## zincblende beryllium selenide
r²SCAN results
phonon cut-off frequency ν_max: 611 cm-1
highest LO phonon frequency at Γ: 574 cm-1
average phonon wavenumber: 326 cm-1
TD derived from the average phonon frequency: 625 K
largest gap in the vibrational density of states (VDOS): 223 cm-1
zero-point energy correction: 60.6 meV per atom

## Mg2Al17 (space group R-3m)
r²SCAN results
phonon cut-off frequency ν_max: 449 cm-1
average phonon wavenumber: 206 cm-1
TD derived from the average phonon frequency: 395 K
largest gap in the vibrational density of states (VDOS): 0 cm-1
zero-point energy correction: 38.3 meV per atom
specific heat at constant volume at 298 K: 0.850 kJ/(kg K)

## tetragonal K₂PtH₄ (space group P4₂/mnm)
r²SCAN results
phonon cut-off frequency ν_max: 2083 cm-1
average phonon wavenumber: 666 cm-1
TD derived from the average phonon frequency: 1278 K
largest gap in the vibrational density of states (VDOS): 767 cm-1
zero-point energy correction: 123.9 meV per atom
specific heat at constant volume at 298 K: 0.372 kJ/(kg K)

## monoclinic TiV₂Se₄ (space group C2/m)
r²SCAN results
remark: may be too low, without LO-TO splitting
phonon cut-off frequency ν_max: 269 cm-1

## monoclinic RbCrCl₃ (space group C2/c)
r²SCAN+U+rVV10 results
phonon cut-off frequency ν_max: 338 cm-1
highest LO phonon frequency at Γ: 338 cm-1
average phonon wavenumber: 146 cm-1
TD derived from the average phonon frequency: 279 K
largest gap in the vibrational density of states (VDOS): 17 cm-1
zero-point energy correction: 27.1 meV per atom

## tetragonal NiScON (space group P4/mmm)
r²SCAN results
phonon cut-off frequency ν_max: 682 cm-1
highest LO phonon frequency at Γ: 657 cm-1
average phonon wavenumber: 338 cm-1
TD derived from the average phonon frequency: 649 K
largest gap in the vibrational density of states (VDOS): 0 cm-1
zero-point energy correction: 62.9 meV per atom

## tetragonal CaCo₂P₂ (space group I4/mmm)
r²SCAN results
phonon cut-off frequency ν_max: 400 cm-1
average phonon wavenumber: 252 cm-1
TD derived from the average phonon frequency: 483 K
largest gap in the vibrational density of states (VDOS): 52 cm-1
zero-point energy correction: 46.8 meV per atom
specific heat at constant volume at 298 K: 0.497 kJ/(kg K)

## YPdF6 (space group P-1)
r²SCAN results
phonon cut-off frequency ν_max: 621 cm-1
highest LO phonon frequency at Γ: 621 cm-1
average phonon wavenumber: 256 cm-1
TD derived from the average phonon frequency: 490 K
largest gap in the vibrational density of states (VDOS): 0 cm-1
zero-point energy correction: 47.5 meV per atom